Calculated properties

r²SCAN, harmonic gives PbGe7 [P-43m] a r2SCAN ratio of the top to the bottom of the first phonon gap (1 if gapless) of 1, a ZPVE (r²SCAN) of 31.2 meV atom⁻¹ and a r²SCAN-calculated S_vib at 298 K of 279.2 J/(mol K).
PBEsol+DMFT gives CCo₂MgNi [P4/mmm, #123] an electronic specific heat coefficient of 14.615 mJ/(mol K²).
PET-OMAD-S (machine-learned potential) predicts that As₂B₂GaN [P3m1, #156] has a S_298.15 of 103.56 J/(mol K).
r2SCAN gives half-Heusler GeNiTi [F-43m, #216] an orientation-averaged linear thermal expansion coefficient αL(300 K) of 7.960 ppm/K, a Grüneisen γ(300 K) of 1.504, a Cp (300 K) of 68.34 J/(mol K) and a S_298.15 of 76.17 J/(mol K).
r2SCAN predicts that Sr3Cu6P5 [Pmmn] has an energy above the convex hull of 51 meV atom⁻¹, a cohesive energy Ec of 3.89 eV atom⁻¹, an electronic DOS g(EF) of 0.33 per eV per atom, a band value of the electronic specific heat coefficient of 10.9 mJ/(mol K²) and a mass density of 5.48 g cm⁻³.
PBEsol+DMFT predicts that CsCl-type CoSi [Pm-3m] (+1.6% uniaxial strain along [001]) has an electronic specific heat coefficient of 7.086 mJ/(mol K²). Experimentally, unstrained CoSi (P213) has a Sommerfeld coefficient of 1.3 mJ/(mol K²).
PBEsol+DMFT predicts that vanadium(IV) sulfide (VS₂) [Cmce, #64] has an electronic specific heat coefficient of 11.091 mJ/(mol K²).
r2SCAN predicts that Au₃Ga₇Yb [R-3c, #167] has an energy above the convex hull of 8 meV atom⁻¹, a cohesive energy Ec of 3.30 eV atom⁻¹, an electronic DOS g(EF) of 0.47 per eV per atom, a band value of the electronic specific heat coefficient of 12.1 mJ/(mol K²), a mass density of 10.34 g cm⁻³ and a formation energy E_f calculated with spin–orbit coupling (SOC) of -0.403 eV atom⁻¹.
r2SCAN predicts that AuIn₃Y [I4mm, #107] has an energy above the convex hull of 113 meV atom⁻¹, a cohesive energy Ec of 3.40 eV atom⁻¹, an electronic DOS g(EF) of 0.23 per eV per atom, a band value of the electronic specific heat coefficient of 2.65 mJ/(mol K²), a mass density of 8.61 g cm⁻³ and a formation energy E_f calculated with spin–orbit coupling (SOC) of -0.471 eV atom⁻¹.
r2SCAN gives NiPSr [P6₃/mmc, #194] an energy above the convex hull of 53 meV atom⁻¹, a cohesive energy Ec of 4.23 eV atom⁻¹, an electronic DOS g(EF) of 0.68 per eV per atom, a band value of the electronic specific heat coefficient of 4.80 mJ/(mol K²) and a mass density of 4.95 g cm⁻³.
PBEsol+DMFT predicts that N₃Ta₂V [R32, #155] has an electronic specific heat coefficient of 0.630 mJ/(mol K²).
r2SCAN gives Ag₂In₆Sn [C2/m, #12] an energy above the convex hull of 68 meV atom⁻¹, a cohesive energy Ec of 2.57 eV atom⁻¹, an electronic DOS g(EF) of 0.37 per eV per atom, a band value of the electronic specific heat coefficient of 7.74 mJ/(mol K²), a mass density of 7.34 g cm⁻³ and a formation energy E_f calculated with spin–orbit coupling (SOC) of 0.024 eV atom⁻¹.
r2SCAN predicts that Ca₂Ir₅Si₂Sn [P4/mbm, #127] has an energy above the convex hull of 85 meV atom⁻¹, a cohesive energy Ec of 5.92 eV atom⁻¹, an electronic DOS g(EF) of 0.24 per eV per atom, a band value of the electronic specific heat coefficient of 5.5 mJ/(mol K²), a mass density of 12.17 g cm⁻³ and a formation energy E_f calculated with spin–orbit coupling (SOC) of -0.654 eV atom⁻¹.
r2SCAN predicts that C36 TiCo2 [P63/mmc] has an energy above the convex hull of 50 meV atom⁻¹, a cohesive energy Ec of 4.93 eV atom⁻¹, an electronic DOS g(EF) of 0.93 per eV per atom, a band value of the electronic specific heat coefficient of 6.60 mJ/(mol K²) and a mass density of 7.37 g cm⁻³.
PBEsol, quasi-harmonic to first order, at constant pressure, with the electrons' part, if any gives O₁₁Ti₆ [C2/m, #12] a Cp at 300 K (PBEsol) of 332 J/(mol K).
PBEsol+DMFT predicts that GaGeLaPd₂ [P4/nmm, #129] has an electronic specific heat coefficient of 8.600 mJ/(mol K²).
PBEsol+DMFT gives GePdNi2Si2 [P4mm] an electronic specific heat coefficient of 6.636 mJ/(mol K²).
r2SCAN predicts that MgNiIn5 [P4/mmm] has an energy above the convex hull of 56 meV atom⁻¹, a cohesive energy Ec of 2.70 eV atom⁻¹, an electronic DOS g(EF) of 0.39 per eV per atom, a band value of the electronic specific heat coefficient of 6.51 mJ/(mol K²) and a mass density of 7.07 g cm⁻³.
r2SCAN gives Ag₇Se₃Te [Cm, #8] an energy above the convex hull of 59 meV atom⁻¹, a cohesive energy Ec of 2.78 eV atom⁻¹, an electronic DOS g(EF) of 0.52 per eV per atom, a band value of the electronic specific heat coefficient of 13.3 mJ/(mol K²), a mass density of 7.23 g cm⁻³ and a formation energy E_f calculated with spin–orbit coupling (SOC) of -0.060 eV atom⁻¹.
PBEsol+DMFT predicts that CaNiP₂Pd [I-4m2, #119] (+3.6% uniaxial strain along [001]) has an electronic specific heat coefficient of 6.625 mJ/(mol K²).
r2SCAN predicts that IrLa₃Rh₂ [C2/m, #12] has an energy above the convex hull of 0.0 meV atom⁻¹, a cohesive energy Ec of 5.78 eV atom⁻¹, an electronic DOS g(EF) of 0.34 per eV per atom, a band value of the electronic specific heat coefficient of 4.86 mJ/(mol K²), a mass density of 9.07 g cm⁻³ and a formation energy E_f calculated with spin–orbit coupling (SOC) of -0.795 eV atom⁻¹.
r2SCAN predicts that BeLa₃S₇V [P6₃, #173] has a CV,m at 50 K of 68 J/(mol K), a CV,m at 100 K of 158 J/(mol K), a CV,m at 200 K of 241 J/(mol K), a CV,m at 298 K of 270 J/(mol K), a CV,m at 600 K of 292 J/(mol K) and a CV,m at 1000 K of 296 J/(mol K).
r2SCAN predicts that BaIn3 [P63/mmc] has an energy above the convex hull of 78 meV atom⁻¹, a cohesive energy Ec of 2.80 eV atom⁻¹, an electronic DOS g(EF) of 0.52 per eV per atom, a band value of the electronic specific heat coefficient of 4.88 mJ/(mol K²) and a mass density of 6.19 g cm⁻³.
r2SCAN gives La3Rh2Al9 [Immm] an energy above the convex hull of 77 meV atom⁻¹, a cohesive energy Ec of 4.58 eV atom⁻¹, an electronic DOS g(EF) of 0.40 per eV per atom, a band value of the electronic specific heat coefficient of 13.2 mJ/(mol K²) and a mass density of 5.13 g cm⁻³.
r2SCAN gives Co₂Ga₃Hf₃Ir [P-62m, #189] an energy above the convex hull of 36 meV atom⁻¹, a cohesive energy Ec of 5.52 eV atom⁻¹, an electronic DOS g(EF) of 0.67 per eV per atom, a band value of the electronic specific heat coefficient of 14.22 mJ/(mol K²), a mass density of 12.39 g cm⁻³ and a formation energy E_f calculated with spin–orbit coupling (SOC) of -0.616 eV atom⁻¹.
r²SCAN+rVV10 gives SrCa2ScSe4 [P2/m] an energy above the convex hull of 83 meV atom⁻¹, a cohesive energy Ec of 4.82 eV atom⁻¹, an electronic DOS g(EF) of 0.34 per eV per atom, a band value of the electronic specific heat coefficient of 6.48 mJ/(mol K²) and a mass density of 4.36 g cm⁻³.
PBEsol+DMFT predicts that the (110) surface of WCr3 [Fm-3m] (4.1 Å film) has an electronic specific heat coefficient of 18.828 mJ/(mol K²).
r2SCAN predicts that FeLaP₂ [P4/nmm, #129] has an energy above the convex hull of 159 meV atom⁻¹, a cohesive energy Ec of 4.82 eV atom⁻¹, an electronic DOS g(EF) of 0.45 per eV per atom, a band value of the electronic specific heat coefficient of 4.28 mJ/(mol K²) and a mass density of 5.66 g cm⁻³.
r2SCAN predicts that CoNi₃Si₄ [Pm, #6] has an energy above the convex hull of 8 meV atom⁻¹, a cohesive energy Ec of 5.14 eV atom⁻¹, an electronic DOS g(EF) of 0.25 per eV per atom, a band value of the electronic specific heat coefficient of 4.72 mJ/(mol K²) and a mass density of 6.11 g cm⁻³.
r2SCAN gives BaIrSr₄ [C2/m, #12] an energy above the convex hull of 82 meV atom⁻¹, a cohesive energy Ec of 2.82 eV atom⁻¹, an electronic DOS g(EF) of 0.62 per eV per atom, a band value of the electronic specific heat coefficient of 8.82 mJ/(mol K²), a mass density of 3.91 g cm⁻³ and a formation energy E_f calculated with spin–orbit coupling (SOC) of -0.082 eV atom⁻¹.
PBEsol+DMFT gives CHfNNb [P-6m2, #187] an electronic specific heat coefficient of 1.548 mJ/(mol K²).
r²SCAN+rVV10 gives Cl₅Pu₂Rb [I4/mcm, #140] an energy above the convex hull of 0.0 meV atom⁻¹, a cohesive energy Ec of 4.19 eV atom⁻¹, an electronic DOS g(EF) of 0.34 per eV per atom, a band value of the electronic specific heat coefficient of 6.48 mJ/(mol K²), a mass density of 5.91 g cm⁻³ and a formation energy E_f calculated with spin–orbit coupling (SOC) of -2.280 eV atom⁻¹.